formula, symmetry, system, method, remark, result
strontianite (SrCO3), -, "N atom occupying an O lattice site (NO), Wyck. 4c, x/a = 0.1, y/b = 0.25, z/c = 0.59", r2SCAN with HSE06 band edges, further charges may be stable, "ZPL of the conduction-band-to-defect transition (initial charge state 0) 3.34 eV; lattice reorganization energy λ (e⁻ capture, initial q = 0) 1.29 eV; avg. phonon energy (e⁻ capture at q = 0) 92 meV; lower limit of the Huang-Rhys parameter for electron capture at q = 0 14.0; classical nonradiative multiphonon (NMP) barrier for electron capture in charge state 0 0.81 eV; emission peak energy for radiative electron capture in charge state 0 2.05 eV"
C30H18F4, P-1, -, r2SCAN+rVV10, -, formation enthalpy -0.12 eV/atom
orthorhombic RbDy(SO4)2, "Pnna, #52", calculated at 600 K, DFT (r2SCAN), -, κ_L ∥ a (within one 100 nm grain) 1.1 W/mK; lattice thermal conductivity κ_L of an individual 100 nm crystallite along the b axis 0.46 W/mK; lattice thermal conductivity along the c axis within a single 100 nm grain 1.4 W/mK
Ra2In2O5, Ima2, "F on O's site, site 8c at 0.01 0.75 0.25, in the growth that favours it most", r2SCAN with HSE06 band edges, -, defect formation energy at mid-gap -0.42 eV
NaC6O2Br4, P21/c, -, r2SCAN+rVV10 shifted to the HSE06 gap, -, calculated absorption edge offset above E_g 0.00 eV; energy at which direct absorption first reaches 10 per micrometre 1.33 eV; direct absorption coefficient at 589 nm 0.00 per μm; limiting efficiency of a 0.5-micrometre-thick solar cell based on the direct absorption spectrum 16.7 %
HfTiO4, I41/a, N on O's site, r2SCAN with HSE06 band edges, further charges may be stable, "ZPL of the conduction-band-to-defect transition (initial charge state 0) 3.25 eV; lattice reorganization energy λ (e⁻ capture, initial q = 0) 1.47 eV; avg. phonon energy (e⁻ capture at q = 0) 50 meV; classical nonradiative multiphonon (NMP) barrier for electron capture in charge state 0 0.54 eV; emission peak energy for radiative electron capture in charge state 0 1.78 eV; full width at half maximum of the emission band at 300 K for electron capture at charge 0 0.74 eV"
Ba2PdPtIn4, Amm2, -, DFT (r2SCAN), -, energy below which phonons contribute half of the electrical resistivity at 77 K 8.4 meV
orthorhombic CeMn2Al10, "Cmcm, #63", -, DFT (r2SCAN), -, calculated energy band gap 0.00 eV